{"formula": "V6PtSi", "sg": "Pm-3", "xc": "DFT-r2SCAN", "PDOS(EF) of vanadium 3d orbitals per eV per atom of V": 1.57, "PDOS(EF) of platinum 5d orbitals per eV per atom of Pt": 0.43, "PDOS(EF) of silicon 3p orbitals per eV per atom of Si": 0.27}
{"formula": "CuIr2O6", "sg": "P42/mnm", "xc": "r2SCAN+U", "PDOS(EF) of copper 3d orbitals per eV per atom of Cu": 0.28, "PDOS(EF) of iridium 5d orbitals per eV per atom of Ir": 0.68, "PDOS(EF) of oxygen 2p orbitals per eV per atom of O": 0.25}